Computed values

LaWN₃ (Pna2₁) / r²SCAN+rVV10 / density 9.44 g/cm³ / energy above competing phases 6 meV/atom / cohesive energy 6.69 eV/atom
NbMnP (Pnma) / r²SCAN / density 7.34 g/cm³ / energy above competing phases -68 meV/atom / cohesive energy 5.21 eV/atom / states at Fermi level 0.51 per eV per atom
CaMgBi₂ (P4/nmm) / r²SCAN / density 6.68 g/cm³ / energy above competing phases 38 meV/atom / cohesive energy 2.73 eV/atom / states at Fermi level 0.23 per eV per atom
SnIrSe (P2₁/c) / PBE / density 10.36 g/cm³ / energy above competing phases 13 meV/atom / cohesive energy 4.77 eV/atom